We ran r2SCAN+U and HSE06 on MgFeV(P2O7)2 (#1) and found that its highest polar longitudinal frequency is 1286 cm-1. When Sr3Cd8Ge4 (I4/mmm) is calculated with r2SCAN meta-GGA, the mean interband ε2 from 800 to 2500 nm is 19. We ran r2SCAN with HSE06 band edges on Ca substituting for Y (Ca_Y) in Y2(CN2)3 (#12) (remark: further charges may be stable) and found that its transition level above valence band (0/-1) is 0.91 eV and its transition level below conduction band (0/-1) is 2.66 eV. We ran r2SCAN+rVV10 on RbAlF4(100) [P4/mbm] with a ZnO(10-10) [P6_3mc] overlayer and found that its work of separation is 0.87 J/m², its shortest distance across is 1.90 Å and its interface dipole is -0.16 eV.